First-principles data

BaCd2Ge2 (I4/mmm) / r²SCAN / rms displacement along one axis at 298 K (Ba) 0.110 Å / rms displacement along one axis at 298 K (Cd) 0.121 Å / rms displacement along one axis at 298 K (Ge) 0.112 Å
beta-VO(SO4) (Pnma), (101) face, O-terminated, with V beneath / r²SCAN+U / surface energy 0.43 J/m2
YCoSn2 (P-1) / r²SCAN / formation energy -0.39 eV/atom
Sr3ZrTi2O9 (P-3m1) / SevenNet-l3i5 (machine-learned potential) / elastic constant C44 98.40 GPa / Poisson's ratio (Hill average) 0.261 / longitudinal speed of sound in a polycrystal 7.441 km/s / transverse speed of sound in a polycrystal 4.232 km/s / elastic Debye temperature 594.6 K
Hg3VO2F6 (C2/m) / HSE / sizes of the largest moments within atomic spheres (V) 0.78 μB
TiMoB2 (Amm2) / r²SCAN, Reuss's bound at 300 K / Reuss bulk modulus at 300 K by r2SCAN 265.9 GPa
AgCuIn2S4 (I-42m), Sn on In's site, in the growth that favours it most / r²SCAN with HSE06 band edges (remark: further charges may be stable) / formation energy with Fermi level in mid gap 0.24 eV
K3Er3SnS8 (R-3m) / r²SCAN+rVV10 / field gradient Vzz (K) -2.26 ×10²¹ V/m² / field gradient's asymmetry (K) 0.31 / quadrupole coupling size (K) 3.29 MHz / highest NQR line (K) 1.67 MHz / field gradient Vzz (Sn) -0.84 ×10²¹ V/m² / field gradient's asymmetry (Sn) 0.00
Lu2WO6 (P2/c), at 300 kelvin / r²SCAN / lattice thermal conductivity 5.1 W/(m K) / isotopically pure lattice thermal conductivity 5.1 W/(m K) / lattice thermal conductivity in 100 nm grains 3.2 W/(m K) / lattice thermal diffusivity 1.9 mm²/s / isochoric heat capacity 2.65 MJ/(m³ K) / heat capacity weighted anharmonic linewidth percent of frequency 2.0
La2MnRhSi4 (Amm2) / r²SCAN / states at the Fermi level per eV per atom of its element (La 5d) 0.48 / states at the Fermi level per eV per atom of its element (La 4f) 0.094 / states at the Fermi level per eV per atom of its element (Mn 3d) 0.52 / states at the Fermi level per eV per atom of its element (Rh 4d) 0.53 / states at the Fermi level per eV per atom of its element (Si 3p) 0.21
YAm2TaO6 (P2_1/c) / r²SCAN / energy above hull 0.0 meV/atom / cohesive energy 6.68 eV/atom / density 10.1 g/cm³ / formation energy with spin-orbit coupling -3.286 eV/atom
BaMg2Ge (P4/nmm) / r²SCAN / states at the Fermi level per eV per atom of its element (Ba 5d) 0.33 / states at the Fermi level per eV per atom of its element (Ge 4s) 0.017 / states at the Fermi level per eV per atom of its element (Ge 4p) 0.12
SrAg6Au6 (Immm) / r²SCAN / permittivity at 633 nm (ε1) -14 / permittivity at 633 nm (ε2) 8.1
Mg2CdTe3 (Cc), electrons in the conduction band / HSE06 with spin–orbit coupling / highest power factor over relaxation time (300 K) 1.6 ×10¹⁰ W/(m K² s) / highest power factor over relaxation time (600 K) 4.4 ×10¹⁰ W/(m K² s) / highest power factor over relaxation time (900 K) 9.3 ×10¹⁰ W/(m K² s)
film of tetragonal Cu2ZnGeSe4(001) on SiO2(001) (I-42d) / r²SCAN+rVV10 / shortest distance across 1.93 Å
C18H12CuS12 (P-1) / HSE / calculated band gap 0.26 eV
film of L12 VIr3(100) on cubic RuS2(100) / r²SCAN+rVV10 / shortest distance across 2.32 Å / interface dipole 0.67 eV
SrCa2SSe2 (Immm), ε_biax = -3.6% in the (001) plane / GW (G₀W₀@r²SCAN) / calculated band gap 3.41 eV
Ca2Cu4AuGe3 (P-4m2) / r²SCAN / colour CIELAB (L*) 82 / colour CIELAB (a*) 3 / colour CIELAB (b*) 12 / colour CIELAB (C*) 13
BaSr3Pd (Cmmm) / r²SCAN+rVV10 / reflectance (450 nm) 46 % / reflectance (550 nm) 62 % / reflectance (633 nm) 63 % / reflectance (650 nm) 63 %
W2N3 (P6_3/mmc), at 4.5 gigapascals / r²SCAN+D3(BJ) / volume 10.7 Å³/atom
SnTeI6 (C2/m) / r²SCAN+rVV10 / mean Bader charge (Sn) 1.08 e / mean Bader charge (Te) 0.64 e / mean Bader charge (I) -0.29 e
AuBS2 (C2/c) / r²SCAN+rVV10 / electron mass within layers 1.3 m_e / electron density of states mass 3.1 m_e / effective density of conduction states at 300 K 1.4e+20 per cm³ / distance to the next conduction band 0.52 eV / hole mass 0.69 m_e / hole mass within layers 0.55 m_e
Sc4AgZn (P4/mmm), (110) surface, 9.2 Å film / HSE / work function 3.14 eV
cubic AgCl(100) on a cubic AgBr(100) substrate, lattice match 2 / r²SCAN+rVV10 with HSE06 band edges / valence offset (film less substrate) -0.108 eV / conduction offset (film less substrate) 0.307 eV
CsBe2SbBr8 (R-3) / r²SCAN+rVV10 / calculated least direct gap with spin-orbit coupling 2.67 eV
Cs6TaP4 (P6_3mc) / HSE / calculated band gap 0.20 eV
FeAsO4 (I4_1md) / PET-OMat-S (machine-learned potential) / elastic constant C44 126.2 GPa / Poisson's ratio (Hill average) 0.128 / longitudinal speed of sound in a polycrystal 6.288 km/s / transverse speed of sound in a polycrystal 4.107 km/s / elastic Debye temperature 624.4 K
junction between Al0.1875Ga0.8125As0.5625Sb0.4375 and InP on a (001) InP substrate / HSE06 with spin–orbit coupling / electron barrier from the first layer into the second -0.271 eV / hole barrier from the first layer into the second 0.720 eV / calculated first layer's gap 0.935 eV / calculated second layer's gap 1.384 eV
Rb2Li14Pb3O14 (Immm), magnesium-on-lithium substitution, Wyckoff position 4g (0, 0.34, 0) / r²SCAN with HSE06 band edges (remark: further charges may be stable) / unpaired electrons (charge +1) 0.00 / unpaired electrons (charge 0) 1
C2Br2F4 (P21/c) / r²SCAN+rVV10 / energy above hull 144 meV/atom / cohesive energy 3.87 eV/atom / density 3.14 g/cm³
Ba2Ag2Te3 (C2/m) / r²SCAN with spin–orbit coupling / valence spin splitting 0.00 meV / valence spin splitting coefficient α 0.00 eV Å / conduction spin splitting 0.00 meV / conduction spin splitting coefficient α 0.00 eV Å